First-principles data

According to r2SCAN, Cr3IrN (Pm-3m) has a volume of the unit cell of 58.35 Å³ and a number of formula units Z of 1.
According to r2SCAN, V$_{2}$Nb$_{2}$Ti$_{3}$N$_{7}$ (R3m, #160) has a unit cell volume (hexagonal axes, Z = 3) of 404.1 Å³ and a volume per atom of 9.622 Å³.
According to r2SCAN, CdBaAsF (P4/nmm, #129) has a unit cell volume (Z = 2) of 187.7 Å³.
According to PBEsol, AlAgSTe (I2$_{1}$2$_{1}$2$_{1}$, #24) has a cell volume (16 atoms) of 398.6 Å³.